{"formula": "Ba2YAg5S6", "sg": "C2/m", "xc": "r²SCAN", "remark": "without LO-TO splitting", "highest phonon wavenumber at q = 0 (without LO–TO splitting) [cm-1]": 325}
{"formula": "N3 Sc1 Y2", "sg": "#164", "xc": "HSE06 + spin-orbit coupling", "intrinsic electrical conductivity divided by the relaxation time at 600 K [×10¹⁸ per Ω m s]": 0.00056, "intrinsic electrical conductivity divided by the relaxation time at 900 K [×10¹⁸ per Ω m s]": 0.026}
{"formula": "Ca2Pd3ZnSn4", "sg": "P-4m2", "xc": "r²SCAN", "average net Bader charge per Ca atom [e]": 1.44, "average net Bader charge per Pd atom [e]": -0.97, "average net Bader charge per Zn atom [e]": -0.03, "average net Bader charge per Sn atom [e]": 0.02}
{"formula": "Ba2TeSe", "sg": "Pmmn", "xc": "r2SCAN+rVV10 shifted to the HSE06 gap", "theoretical onset–gap separation (E_onset − E_gap) [eV]": 0.31, "photon energy hν at the 10 per micron onset of direct absorption [eV]": 2.98, "coefficient of direct absorption for 589 nm light [per μm]": 0.00, "ideal solar cell efficiency for a 0.5 μm thick absorber with direct absorption only [%]": 7.6}
{"formula": "Lu1 Te1", "sg": "#187", "xc": "G0W0@r2SCAN", "inelastic lifetime τ of 2 eV electrons in the G0W0 approximation [fs]": 6.5, "inelastic mean free path (IMFP) of 2 eV electrons from G₀W₀ [nm]": 3.3, "inelastic mean free path (IMFP) of 5 eV electrons from G₀W₀ [nm]": 0.8, "G0W0 hole lifetime at 2 eV [fs]": 14.2, "hole λ_inel (2 eV, G₀W₀) [nm]": 4.1}
{"formula": "film of Hf3Zr on zirconia", "xc": "r²SCAN", "remark": "a learned potential made the glass; this method failed a lab check: effective work function on HfO₂", "gate electrode EWF [eV]": 3.704}
{"formula": "Ba6 Pt2 Se1", "sg": "#146", "xc": "r²SCAN", "bulk modulus [GPa]": 19}
{"formula": "Br8 Cs1 Fe2 Pd1", "sg": "#1", "xc": "r2SCAN+U+rVV10", "DOS effective mass m_d* of the conduction band [m₀]": 3.4, "effective density of states at the conduction band edge at room temperature [cm⁻³]": 1.6e+20, "energy difference from the first conduction band to the next with the same spin [eV]": 0.27, "energy separation to the opposite-spin conduction band minimum [eV]": 0.10, "hole effective mass m_p* [m₀]": 4.5, "m*_DOS,h [m₀]": 4.7}
{"formula": "Bi3 S6 Sb1", "sg": "#11", "case": "V_S defect, site 2e at 0.75 0.25 0.2, in the growth that favours it most", "xc": "r2SCAN+rVV10 with HSE06 band edges", "remark": "further charges may be stable", "formation energy (charge +2, Fermi level at VBM) [eV]": -1.39, "formation energy (charge +1, Fermi level at VBM) [eV]": -0.03, "formation energy (charge 0, Fermi level at VBM) [eV]": 0.93}
{"formula": "Cd1 Se4 Y2", "sg": "#62", "xc": "r2SCAN+rVV10", "shear modulus [GPa]": 23, "elastic modulus [GPa]": 60}
{"formula": "Co1 Ir1 O6 Zn1", "sg": "#163", "xc": "r2SCAN+U", "slope of ln(magnetic moment) vs. ln(volume)": 1.42, "bulk modulus under hydrostatic loading [GPa]": 148}
{"formula": "Hf1 Sc3 Se8 Tl3", "sg": "#166", "xc": "r2SCAN+rVV10", "energy above hull (E_hull) [meV atom⁻¹]": 0.0, "atomization energy per atom [eV atom⁻¹]": 4.67, "calculated density [g/cm^3]": 6.42, "formation energy per atom including spin-orbit coupling [eV atom⁻¹]": -1.443}